Calculated properties

Task: estimate the r²SCAN result for YO2H2F in No. 11.
Answer: electrons per atom (filled shells, Y 4d) 1.1, band centre from the valence band top (filled shells, Y 4d) -2.83 eV, electrons per atom (filled shells, O 2p) 5.0, band centre from the valence band top (filled shells, O 2p) -2.19 eV, electrons per atom (filled shells, H 1s) 0.3 and band centre from the valence band top (filled shells, H 1s) -5.03 eV

Task: estimate the r²SCAN result for Ti4MnCu3 in P4/mmm.
Answer: bulk modulus 149 GPa

Q: What does r²SCAN+rVV10 give for K2TlRhBr6 in R-3?
A: The field gradient Vzz (K) is 0.83 ×10²¹ V/m², the field gradient's asymmetry (K) is 0.00, the quadrupole coupling size (K) is 1.21 MHz, the highest NQR line (K) is 0.603 MHz, the field gradient Vzz (Tl) is 4.83 ×10²¹ V/m² and the field gradient's asymmetry (Tl) is 0.00.

Task: estimate the r²SCAN+rVV10 result for Cs2OsCl6 in Fm-3m.
Answer: energy above hull 0.0 meV/atom, cohesive energy 3.56 eV/atom, density 4.28 g/cm³ and formation energy with spin-orbit coupling -1.566 eV/atom
As measured, Cs2OsCl6 (Fm-3m) has a density of 4.24 g/cm³ (cubic).

Task: estimate the r²SCAN+rVV10 result for CaPb4Se5 in I4/mmm.
Answer: mean electron mass 0.21 m_e

Q: What does r²SCAN give for Al6MgO10 in No. 8?
A: The electron density of states mass is 0.58 m_e, the effective density of conduction states at 300 K is 1.1e+19 per cm³, the distance to the next conduction band is 0.46 eV, the hole mass is 3.7 m_e, the hole density of states mass is 4.3 m_e and the effective density of valence states at 300 K is 2.3e+20 per cm³.

Task: estimate the r²SCAN + SOC result for Tl3SbS4 in No. 2.
Answer: undoped conductivity over relaxation time (best conducting, 900 K) 0.0010 ×10¹⁸ per Ω m s, undoped conductivity over relaxation time (second, 900 K) 0.00078 ×10¹⁸ per Ω m s and undoped conductivity over relaxation time (third, 900 K) 0.00071 ×10¹⁸ per Ω m s

Q: What does r²SCAN + SOC give for Pt2RuV in No. 123?
A: The spin magnetisation is 0.09 T.